First-principles data

## Sr3AlSb3 (Cmce), substitutional Er on the Sr site, 8f site at (0, 0.19, 0.15), most favorable growth conditions for the defect
r2SCAN+rVV10 with HSE06 band edges results
remark: further charges may be stable
formation energy at the VBM for charge state +1: 0.20 eV
formation energy at the VBM for charge state 0: 1.20 eV

## Ni3Au2Sn2 (R-3m)
r2SCAN results
n(Ni 3d) per atom summed over filled states: 9.0
nickel 3d band centre (filled states only, Fermi level at zero): -1.73 eV
n(Au 5d) per atom summed over filled states: 9.7
gold 5d band centre (filled states only, Fermi level at zero): -4.73 eV
n(Sn 5s) per atom summed over filled states: 1.5
tin 5s band centre (filled states only, Fermi level at zero): -8.31 eV

## Nd(OH)2F (P2_1/m)
r2SCAN+rVV10 results
remark: 4f moments left out
total magnetic moment per atom: 0.00 μB per atom

## Ti4Ir2Co4NiPtAl4 (I-42m), -2% strain applied along the [001] axis
PBEsol results
average DOS within approximately ±0.4 eV of the Fermi level: 0.628 states/eV per atom
spin polarization around the Fermi energy: 7.88 %
largest on-site spin moment: 1.012 Bohr magnetons
E(ε) − E(0): 0.450 meV atom⁻¹
uniaxial stress σ (positive in tension): -2.009 GPa

## FeSi-type OsSi (P2_13)
HSE06 + SOC results
Seebeck coefficient at zero doping and 600 K with 1/τ(E) ∝ DOS(E): 511 μV K⁻¹
Seebeck coefficient at zero doping and 900 K with 1/τ(E) ∝ DOS(E): 349 μV K⁻¹

## β-Ge3N4 (P6_3/m), substitutional O on the N site, Wyckoff position 2c (1/3, 2/3, 0.25), in equilibrium with the host's decomposition products
r2SCAN with HSE06 band edges results
formation energy at the VBM for charge state +1: -1.53 eV
formation energy at the VBM for charge state 0: 1.90 eV
formation energy at the VBM for charge state -1: 4.35 eV

## Y3ScAl4 (P4/mmm)
r2SCAN results
n(Y 4d) per atom summed over filled states: 2.3
yttrium 4d band centre (filled states only, Fermi level at zero): -2.14 eV
n(Sc 3d) per atom summed over filled states: 1.9
scandium 3d band centre (filled states only, Fermi level at zero): -1.91 eV
n(Al 3p) per atom summed over filled states: 2.2
aluminum 3p band centre (filled states only, Fermi level at zero): -2.41 eV

## Ba2Cu2Si (R-3m)
r2SCAN+rVV10 results
average partial charge on barium by Bader partitioning: 0.72 e
average partial charge on copper by Bader partitioning: -0.39 e
average partial charge on silicon by Bader partitioning: -0.48 e

## Ca3AuGe3 (C2/m)
r2SCAN results
R(450 nm): 47 %
R(550 nm): 45 %
R(633 nm): 41 %
R(650 nm): 40 %

## Co2Ni2Pt5 (P4/mmm)
r2SCAN results
volume: 13.6 Å^3/atom

## ThSnS3 (P2_1/m)
PBEsol results
formation energy: -1.38 eV atom⁻¹

## Ba3PdAs4 (Immm)
r2SCAN+rVV10 results
n(As 4p) per atom summed over filled states: 4.2
arsenic 4p band centre (filled states only, Fermi level at zero): -2.57 eV